At the PBEsol level, Bi4Pt3Te2 (space group P2_1) shows a unit-cell volume of 894.6 Å³ and a number of atoms in the cell of 36.
According to r2SCAN, Tl2NiNp3O12 (space group C2/m) has a unit-cell volume (36 atoms) of 618.1 Å³ and a volume per atom of 17.17 Å³.
At the r2SCAN level, Ni5Pr2B4 (space group C2/m) shows a unit-cell volume (Z = 2) of 273.9 Å³.
At the r2SCAN+rVV10 level, Cs2NaP (space group P63/mmc) shows a unit-cell volume of 298.2 Å³ and a number of formula units Z of 2.
At the r2SCAN level, YKC8O8 (space group P4/mcc) shows a unit-cell volume (Z = 2) of 444.6 Å³.
At the r2SCAN level, V6Si7As5 (space group Cmm2) shows a unit-cell volume (36 atoms) of 508.0 Å³.
According to PBEsol, AlW (space group P4/nmm) has a unit-cell volume (4 atoms) of 60.86 Å³ and a volume per atom of 15.21 Å³.
According to r2SCAN, SrPb5Te6 (space group C2/m) has a unit-cell volume (Z = 2) of 851.2 Å³.